| Compound | Space group | System | Functional | Lowest optical-branch frequency at the BZ center (negative for an imaginary mode) [cm^-1] |
|---|---|---|---|---|
| rhombohedral BaSrTe2 | R-3m | +3% uniaxial deformation along [11-20] | optB86b-vdW | 78.12 |
| triclinic Nb2O2IBr3 | P1 | +2% uniaxial deformation along [010] | r2SCAN+D3(BJ) | 63.61 |
| rhombohedral Cd4Hg3S6Se | R3m | at p = 2 GPa | PBEsol | 14.31 |
| tetragonal BaAu2GaGe | I-4m2 | ε_biax = -2.25% in the (110) plane, all other strains zero | HSE06 | 56.57 |